First-principles data

Bi8Al15WAs8 (C2, #5) by r2SCAN+rVV10 -> volume of the conventional unit cell 1724 Å³, number of atoms in the cell 64
InSbSe3 (R3m) by DFT-LDA -> volume of the unit cell (hexagonal axes) 357.2 Å³, number of atoms in the cell 15, volume per atom 23.82 Å³